DFT results

Crystal  Space group  Theory  Result
BaYAgSe3  Cmcm  PET-OMAD-S (machine-learned potential)  unit cell volume (Z = 4) 624.2 Å³
Ni4LuGeB  F-43m, no. 216  r²SCAN  unit cell volume 393.4 Å³; number of atoms in the cell 28
Ti16Si31P  C2, no. 5  r²SCAN  unit cell volume 1337 Å³; number of atoms in the cell 96
aluminum tantalum nitride AlTa3N4  P6_3/mmc, no. 194  GGA-PBEsol  unit cell volume 160.5 Å³; number of atoms in the cell 16
potassium zinc phosphide KZn4P3  R-3m, no. 166  r²SCAN  unit cell volume (hexagonal axes) 477.1 Å³; number of formula units Z 3
iron cobalt nickel nitride FeCo2NiN  P4/mmm, no. 123  HSE  unit cell volume 53.57 Å³; number of formula units Z 1
rocksalt cadmium telluride  -  GGA-PBEsol  unit cell volume (Z = 4) 216.0 Å³; volume per atom 27.00 Å³
CdPb4S3Se2  I4mm, no. 107  r2SCAN+SOC  unit cell volume 532.0 Å³; number of atoms in the cell 20